Crystal  Symmetry  System  Functional  Remark  Result
MgVI4  R-3m  -  PET-OMat-S+D3(BJ) (machine-learned potential)  -  lowest zone-centre optic mode frequency (negative when imaginary) 14.71 cm⁻¹
FrGaH3  C2/m  -  r²SCAN  -  principal component of the electric field gradient at the francium site 14.5 ×10²¹ V/m²; asymmetry parameter of the electric field gradient at Fr 0.11; principal component of the electric field gradient at the gallium site -4.64 ×10²¹ V/m²; asymmetry parameter of the electric field gradient at Ga 0.50; absolute value of eQV_zz/h at the gallium nucleus 19.2 MHz; highest pure quadrupole resonance frequency of gallium 9.99 MHz
Na5Ce3Se8  R-3m  -  r2SCAN+rVV10  -  transport spin polarization Pt 100 %
KPaO2S  P4mm  -  r²SCAN  -  energy above the hull (EAH) 31 meV atom⁻¹; cohesive energy Ec 6.05 eV atom⁻¹; ρ_calc 5.49 g/cm3; energy of formation including the spin-orbit interaction -2.891 eV atom⁻¹
Ta2CoAl3  P63/mmc  -  r²SCAN  -  ΔEf -0.44 eV atom⁻¹
GeSi3O8  P3221  Cl on O's site, site 6c at 0.06 0.85 0.56, in the growth that favours it most  r2SCAN with HSE06 band edges  -  defect formation energy with EF halfway between the VBM and CBM 2.13 eV
Ta2Cu  I4/mcm  -  r²SCAN  -  width of the hyperbolic region 0.00 eV; mean interband ε″ (800–2500 nm) 52
AgCuSb2Se4  C2  -  r2SCAN+rVV10  -  elastic constant C44 14.4 GPa; elastic constant C55 19.6 GPa; elastic constant C66 24.1 GPa; elastic constant C15 -3.2 GPa; elastic constant C25 1.0 GPa; elastic constant C35 4.2 GPa
Zr3Co2Pd2In2Sb  I-4m2  double counting: fixed, bands: r2scan, kelvin: 600  r2SCAN+DMFT at 600 K with a fixed double counting, paramagnetic  -  Eg (DMFT, paramagnetic) 0.0 eV; largest screened local moment along one axis from paramagnetic DMFT 1.06 μ_B; maximum DMFT instantaneous local moment √⟨m_z²⟩ 1.62 μ_B
ordered Bi2Se1.5S1.5  Pmc21  sulfur antisite on the selenium site (S_{Se}), lattice site 2a (0 0.38 0.54), growth environment most favourable for its incorporation  r2SCAN+rVV10 with HSE06 band edges  further charges may be stable  defect formation energy with EF halfway between the VBM and CBM 0.00 eV
La2Pd5Zn  I4mm  -  r²SCAN  -  La 5d PDOS at EF (states/eV/La atom) 0.64; La 4f PDOS at EF (states/eV/La atom) 0.098; Pd 4d PDOS at EF (states/eV/Pd atom) 0.25; Zn 3d PDOS at EF (states/eV/Zn atom) 0.005
Pd15P2  R-3  -  PBEsol+DMFT at 600 K with a fixed double counting  -  magnetic-ion character at the poorer band edge in DMFT, set to 0 if gapless or if a wide band determines the gap 0.00 %
Li2Ba2USe5  C2/m  -  r2SCAN+rVV10  -  U spin moment magnitude (with SOC) 1.88 μ_B
Zr2AgAu  P4mm  -  r²SCAN  -  product of resistivity and electron mean free path along the least favourable axis 17.9 ×10⁻¹⁶ Ω m²
amorphous Ge26As19Sn5Te50  -  -  r2SCAN+rVV10  a learned potential made the glass; this method failed its lab check; its conductivities tend to be low  600 K thermal conductivity by the Allen-Feldman (AF) method 0.138 W m-1 K-1
Tl2AgRhH6  P-3m1  -  HSE  without LO-TO splitting  top zone-centre optical mode 1859 cm⁻¹
BaMg2Au2  I4/mmm  -  HSE12s  -  lowest zone-centre optic mode frequency (negative when imaginary) 65.12 cm⁻¹
K3Ag3Sb2  R-3m  -  r2SCAN+rVV10  -  volume per atom 30.1 A^3/atom
Magnéli phase V6O11  -  -  r2SCAN+U  -  electron effective mass for density of states calculations 5.6 m_e; effective density of states in the conduction band at 300 K 3.3e+20 cm^-3; spacing of the two lowest conduction bands in the spin channel of the CBM 0.00 eV; exchange splitting between the conduction band minima of the two spin channels 0.81 eV; effective mass (holes) 5.4 m_e; m*_DOS,h 5.0 m_e
Ba2YIrO6  Fm-3m  -  r²SCAN  -  Bader partial charge averaged over Ba sites 1.58 e; Bader partial charge averaged over Y sites 2.17 e; Bader partial charge averaged over Ir sites 2.06 e; Bader partial charge averaged over O sites -1.23 e
CH7CuN9  C2/c  neutral vacant nitrogen site (Va_{N}), Wyckoff site 8f, x = 0.11, y = -0.0, z = 0.06, N-rich chemical potential  r2SCAN+rVV10  -  defect formation energy -1.14 eV
Y3FeCo8  R-3m  -  r²SCAN  -  N(EF) 0.98 per eV per atom
Mo2P4O15  P21  -  r2SCAN+U  -  maximum integrated spin magnetization within an atomic sphere 0.43 μ_B; average spin splitting within 1 eV below the valence band maximum 0.002 eV; average spin splitting within 1 eV above the conduction band minimum 0.004 eV; E(best non-AM order) − E(best AM order) -0.1 meV per magnetic atom
EuMgPb  Pnma  (100) surface, terminated by Eu over Mg  r²SCAN  -  vacuum work function 2.19 eV